Task: estimate the DFT-r2SCAN result for Ce2 P1 Se1 (No. 141) (remark: the magnetic order is undecided).
Answer: maximum magnetic moment on an individual atom 1.01 μB, μ0M 0.24 T, unsigned degree of spin polarisation at EF 31 % and E(lowest non-FM order) − E(FM) 0.0 meV per magnetic atom

Task: estimate the DFT-r2SCAN result for Ca1 Ge4 La1 Ni2 (No. 38).
Answer: interband part of Im ε(ω) at a photon energy of 0.5 eV 49, interband part of Im ε(ω) at a photon energy of 0.75 eV 35, interband part of Im ε(ω) at a photon energy of 1 eV 24, interband part of Im ε(ω) at a photon energy of 1.25 eV 17, interband part of Im ε(ω) at a photon energy of 1.5 eV 14 and interband part of Im ε(ω) at a photon energy of 2 eV 13

Q: What does SevenNet-0 (machine-learned potential) give for Be2ZnCdSe4 (Pc)?
A: The volume is 22 Å3/atom.

Task: estimate the r2SCAN with HSE06 band edges result for a terbium-for-strontium substitution (TbSr) in Cu2 Ge1 Se4 Sr1 (No. 40) (in the growth that favours it most).
Answer: defect formation energy at the valence band maximum (q = +1) 0.46 eV and defect formation energy at the valence band maximum (q = -1) 3.43 eV

Task: estimate the DFT-r2SCAN result for Ir1 O6 Rh1 Sr1 (No. 149).
Answer: first moment of the normalized strontium partial phonon density of states 121 cm-1, first moment of the normalized rhodium partial phonon density of states 250 cm-1, first moment of the normalized iridium partial phonon density of states 187 cm-1 and first moment of the normalized oxygen partial phonon density of states 433 cm-1

Task: estimate the r2SCAN with spin–orbit coupling result for holes in K2PtCl4 (P4/mmm).
Answer: maximum power factor divided by relaxation time at 300 K 18 ×10¹⁰ W/(m K² s), maximum power factor divided by relaxation time at 600 K 20 ×10¹⁰ W/(m K² s) and maximum power factor divided by relaxation time at 900 K 17 ×10¹⁰ W/(m K² s)

Q: What does DFT-r2SCAN give for MgSc2SiO6 (P21/c)?
A: The bulk elastic modulus is 206 GPa.

Task: estimate the r2SCAN with HSE06 band edges result for a cobalt-for-tantalum substitution (Co_Ta) in O5 Ta1 V1 (No. 14) (site 4e at 0.06 0.25 0.36).
Answer: zero-phonon line for electron capture in charge state -1 2.17 eV, lattice relaxation energy for electron capture by the -1 charge state 0.57 eV, average phonon energy for electron capture in charge state -1 110 meV, S (Huang–Rhys, lower bound) for e⁻ capture at q = -1 5.2, classical activation energy for non-radiative electron capture by a centre of charge -1 1.12 eV and vertical emission energy for radiative electron capture by the -1 state 1.60 eV

Task: estimate the DFT-r2SCAN result for Cs2S2O6 (caesium dithionate) (No. 186).
Answer: me* 0.89 m_0

Q: What does DFT-HSE06 give for a chromium-for-tellurium substitution (CrTe) in Ge1 O6 Te2 (No. 14)?
A: The (1−/2−) level relative to the valence band maximum is 4.54 eV and the (1−/2−) level's depth below the conduction band minimum is 0.84 eV.

Task: estimate the DFT-r2SCAN result for La1 Mg1 Y3 (No. 12).
Answer: C46 -2.5 GPa

Task: estimate the DFT-r2SCAN result for C3 Nb2 S3 Ti4 (No. 15).
Answer: shear modulus G 135 GPa, Young's modulus (Y) 328 GPa, ν 0.22, mass density 5.46 g/cc, bulk modulus under hydrostatic loading 193 GPa and A^U 0.05

Task: estimate the r2SCAN+rVV10 result for a calcium titanate (010)/calcium oxide (100) stack.
Answer: interfacial work of separation 1.02 J/m2, minimum interfacial distance 1.97 angstrom and interface dipole barrier 2.30 eV

Q: What does DFT-r2SCAN give for Mg5 Sc1 Y6 (No. 71)?
A: The on-site magnetic moment m_Sc is 0.08 μB.

Q: What does r2SCAN+U shifted to the HSE06 gap give for F6 W1 Zn1 (No. 148)?
A: The ordinary index no at 589 nm (E ⊥ c) is 1.62 and the c-axis refractive index at 589 nm is 1.63.

Task: estimate the DFT-r2SCAN result for Rh2 Ta1 W3 (No. 65).
Answer: density of states within about 0.2 eV of the Fermi energy 0.535 states/eV per atom, free-carrier plasma energy averaged over all directions 5.819 eV and orientationally averaged ρλ figure of merit 9.564 10⁻¹⁶ Ω m²

Task: estimate the DFT-r2SCAN result for Pd2 Ra1 S4 (No. 11).
Answer: DOS effective mass md* of the conduction band 1.4 m_0, NC (300 K) 4.3e+19 cm⁻³, energy of the next conduction band above the lowest one 0.65 eV, mh 2.2 m_0, mdh* 3.8 m_0 and Nv at 300 K 1.9e+20 cm⁻³

Task: estimate the r2SCAN+rVV10 result for C20H28Cd3N2O20 (No. 2).
Answer: me* 6.30 m_0

Task: estimate the PET-OMat-S (machine-learned potential) result for Hf1 Mo2 Si6 (No. 21).
Answer: lowest zone-centre optic mode frequency (negative when imaginary) 129.7 cm-1

Task: estimate the HSE12 result for Hf1 Se6 Ta1 Zr1 (No. 156).
Answer: density of states within about 0.4 eV of the Fermi energy 0.205 states/eV per atom

Task: estimate the DFT-r2SCAN result for Ag2 Ge1 Si1 Sr1 (No. 107).
Answer: calculated bandgap energy 0.0 eV

Task: estimate the rVV10 result for F3 O1 W1 (No. 63) (+2.4% biaxial strain in the (100) plane).
Answer: density of states within about 0.2 eV of the Fermi energy 0.894 states/eV per atom, energy difference ΔE with respect to the unstrained lattice 17.48 meV/atom and average in-plane normal stress (+ tensile, − compressive) 8.458 GPa

Q: What does DFT-HSE06 give for Pt2 Si2 Th1 (No. 129)?
A: The calculated bandgap energy is 0.0 eV.

Task: estimate the DFT-r2SCAN result for Ag1 Co1 Se4 (No. 10) (remark: metallic, and in good metals electrons carry most of the heat).
Answer: bulk-to-shear modulus ratio 1.50, longitudinal sound velocity 3.80 km/s, speed of sound (transverse waves) 2.26 km/s, average elastic wave velocity vm 2.50 km/s, Debye temperature (ΘD) 271 K and κ_min 0.61 W/m·K